We ran DFT (PBEsol) on tetragonal KNaO5SmTa (P4/nmm, tetragonal) and found that its largest atomic spin magnetic moment is 4.994 μB.
We ran r2SCAN meta-GGA on orthorhombic PtSn2Sr (Immm, orthorhombic) and found that its ρλ along the worst axis is 57.8 ×10⁻¹⁶ Ω m².
When Fm-3m LiF(100) on Pnma Sb2Se3(100) is calculated with r2SCAN+rVV10 with HSE06 band edges, the valence band lineup (LiF measured from Sb2Se3) is -3.92 eV and the conduction band lineup (LiF measured from Sb2Se3) is 6.59 eV.
We ran r2SCAN meta-GGA on ZnScInS4 (Imma) and found that its maximum phonon frequency is 389 cm-1, its frequency of the uppermost LO branch as q → 0 is 386 cm-1, its ⟨ωph⟩ is 205 cm-1, its Debye temperature θD from the average phonon frequency is 394 K, its widest gap in the phonon density of states is 0 cm-1 and its zero-point energy (ZPE) is 38.2 meV atom⁻¹.
We ran SevenNet-l3i5 (machine-learned potential) on Heusler AlCo2Ti (uniaxially strained by +2% along [110], zero transverse strain) and found that its frequency of the lowest Γ-point optical mode (negative values denote imaginary frequencies) is 138.1 cm-1.
When hole-type charge carriers in monoclinic ClRhTe (C2/m, monoclinic) is calculated with HSE06 + spin-orbit coupling, the peak relaxation-time-normalized power factor at room temperature with S at least 100 μV K⁻¹ in absolute value is 15 ×10¹⁰ W/(m K² s).
We ran r2SCAN+rVV10 on rhombohedral cadmium(II) chloride (CdCl2) (R-3m, rhombohedral) and found that its E_form is -1.4 eV/atom. In experiments on it, the formation enthalpy is -389 kJ/mol (298 K).
When orthorhombic Ag14MgPd (Amm2, orthorhombic) is calculated with r2SCAN meta-GGA, the E_form is -0.1 eV/atom.
When trigonal AlMoN2 (P-3m1, trigonal) is calculated with WC, the density of states within about 0.2 eV of the Fermi energy is 0.288 states/eV per atom and the average vF is 6.166 10⁵ m/s.
When Co on In's site in SrIn2O4 (Pnma) (site 4c at 0.08 0.25 0.89) is calculated with r2SCAN with HSE06 band edges (remark: further charges may be stable), the (2+/+) charge transition level above the VBM is 0.65 eV, the (2+/+) charge transition level below the CBM is 2.82 eV, the (+/0) charge transition level above the VBM is 1.68 eV, the (+/0) charge transition level below the CBM is 1.78 eV and the (0/−) charge transition level above the VBM is 2.60 eV.
We ran r2SCAN meta-GGA on rhombohedral lanthanum gallium oxide and found that its one-dimensional rms displacement of La atoms at 298 K is 0.072 Å, its one-dimensional rms displacement of Ga atoms at 298 K is 0.058 Å and its one-dimensional rms displacement of O atoms at 298 K is 0.088 Å.
When monoclinic Ge2O7SrZr (C2, monoclinic) is calculated with r2SCAN meta-GGA, the frequency of the strongest Raman-active phonon is 517 cm-1, the % of total integrated Raman intensity in the dominant peak is 14, the scattering efficiency of the strongest Raman-active phonon is 47 ×10⁻⁹ per cm per sr, the total Raman efficiency S_tot is 340 ×10⁻⁹ per cm per sr and the average electronic dielectric constant is 3.43.